DFT results

| Formula | Space group | System | Method | Result |
|---|---|---|---|---|
| Zr2CoRhBi2 | No. 6 | - | r²SCAN+SOC | spin-orbit-induced spin splitting in the valence band 0.00 meV; valence-band spin-splitting coefficient α 0.06 eV Å; energy separation of the spin-split conduction bands 19 meV; SOC-induced spin-splitting parameter α (conduction band) 0.16 eV Å |
| La3Mg7Rh4 | C2/m | - | DFT-r2SCAN | ratio of absorption cross-section to particle volume for a small sphere suspended in water at wavelengths of 400 to 700 nm 18 μm²/μm³; ratio of absorption cross-section to particle volume for a small sphere suspended in water at wavelengths of 700 to 1350 nm 5.1 μm²/μm³ |
| CaMn2(PO4)2 | No. 15 | - | r²SCAN+U | conduction-band density-of-states effective mass 0.37 m_0; 300 K effective density of conduction-band states NC 5.7e+18 cm^-3; energy distance to the next-lowest conduction band with the same spin orientation 0.28 eV; energy of the opposite-spin conduction band minimum above the CBM 0.14 eV; hole eff. mass 41 m_0; mdh* 11 m_0 |
| Ba3CaPdO6 | R-3c | (02-21) surface, ending in O over BaCa, from the bulk band edges | DFT-r2SCAN | surface IP 4.28 eV |
| ZrIrSi | No. 62 | - | DFT-r2SCAN | B0 216 GPa |
| Sr2Cu2ZrS5 | No. 12 | - | DFT-r2SCAN | Pugh's ductility index (B/G) 1.82; speed of sound (longitudinal) 4.94 km s⁻¹; transverse wave speed cT 2.78 km s⁻¹; average elastic wave velocity vm 3.09 km s⁻¹; Debye temp. 336 K; minimum phonon thermal conductivity 0.78 W m⁻¹ K⁻¹ |
| RbLaHgCl6 | No. 163 | - | r²SCAN+rVV10 | ΔE_hull 101 meV atom⁻¹; atomization energy per atom 3.51 eV atom⁻¹; density 3.53 g cm⁻³; DFT+SOC formation energy -1.989 eV atom⁻¹ |
| CrMnSe4 | No. 12 | - | r²SCAN+rVV10 | average DOS within approximately ±0.2 eV of the Fermi level 0.306 states/eV per atom; spin polarization near EF 49.96 %; largest local magnetic moment (spin contribution) 3.319 μ_B |